{"compound": "Ti3Ru4Al (100) surface", "space_group": "I4/mmm, no. 139", "system": "slab thickness = 8.6 Å", "method": "r²SCAN", "mean nearest-neighbor separation [Å]": 2.550, "film thickness t from the outermost nuclear positions [Å]": 6.444, "shortest interatomic distance d_min [Å]": 2.509}
{"compound": "BaIn3Bi", "system": "(100) film, about 7 Å thick, with Al for the outermost In", "method": "GGA-PBEsol", "mean nearest-neighbor separation [Å]": 2.943, "thickness t measured between outermost atomic centres [Å]": 5.405, "substituent–host NN distance in the slab [Å]": 2.704}
{"compound": "Ti4Si3Ge", "space_group": "P2/m, no. 10", "system": "under uniaxial strain of +4.5% in the [100] direction, other dimensions fixed", "method": "r²SCAN", "mean nearest-neighbor separation [Å]": 2.615, "distance from germanium to the closest atom in its first coordination shell [Å]": 2.664, "longest center-to-vertex distance in the Ge coordination polyhedron [Å]": 3.060}
{"compound": "C5H3I2N", "space_group": "Fmm2, no. 42", "system": "under uniaxial strain of +1.5% in the [100] direction, other dimensions fixed", "method": "HSE06+D3", "mean nearest-neighbor separation [Å]": 1.332, "distance from carbon to the closest atom in its first coordination shell [Å]": 1.080, "longest center-to-vertex distance in the C coordination polyhedron [Å]": 1.386}
{"compound": "LaSc2Al3", "system": "thin film exposing the (110) face, about 12 Å thick, orientation given in the ordered crystal's axes, with zinc in place of the outermost aluminum", "method": "GGA-PBEsol", "mean nearest-neighbor separation [Å]": 2.885, "thickness t measured between outermost atomic centres [Å]": 10.01, "substituent–host NN distance in the slab [Å]": 2.765}
{"compound": "VNi (110) surface", "space_group": "P4/mmm, no. 123", "system": "slab thickness = 8.8 Å", "method": "r²SCAN", "mean nearest-neighbor separation [Å]": 2.453, "film thickness t from the outermost nuclear positions [Å]": 7.004, "shortest interatomic distance d_min [Å]": 2.428}
{"compound": "Y6WO12", "space_group": "R-3, no. 148", "system": "+3% equibiaxial strain in (11-20), other strain components zero", "method": "r²SCAN", "mean nearest-neighbor separation [Å]": 2.120, "distance from oxygen to the closest atom in its first coordination shell [Å]": 1.940, "longest center-to-vertex distance in the O coordination polyhedron [Å]": 2.337}
{"compound": "Pd5Ag4Zn (110) surface", "space_group": "P4/mmm, no. 123", "system": "slab thickness = 4.0 Å", "method": "r²SCAN", "mean nearest-neighbor separation [Å]": 2.688, "film thickness t from the outermost nuclear positions [Å]": 2.415, "shortest interatomic distance d_min [Å]": 2.531}
{"compound": "YRh4Ge2 (001) surface", "space_group": "P42/mnm, no. 136", "system": "slab thickness = 5.8 Å", "method": "r²SCAN", "mean nearest-neighbor separation [Å]": 2.486, "film thickness t from the outermost nuclear positions [Å]": 3.954, "shortest interatomic distance d_min [Å]": 2.396}
{"compound": "Zn2In3 (100) surface", "space_group": "P4/mbm, no. 127", "system": "slab thickness = 10.8 Å", "method": "r²SCAN", "mean nearest-neighbor separation [Å]": 2.720, "film thickness t from the outermost nuclear positions [Å]": 9.374, "shortest interatomic distance d_min [Å]": 2.532}
{"compound": "CaMgAsI", "space_group": "R-3m, no. 166", "system": "same cell size and shape as CaMgSbI", "method": "HSE06+D3", "mean nearest-neighbor separation [Å]": 2.916, "average of the 7 shortest interatomic distances from the As site [Å]": 2.930}
{"compound": "TiCo3Al5", "space_group": "Imm2", "system": "on the lattice of TiPt3Al5", "method": "r²SCAN", "mean nearest-neighbor separation [Å]": 2.518, "average of the 8 shortest interatomic distances from the Co site [Å]": 2.572}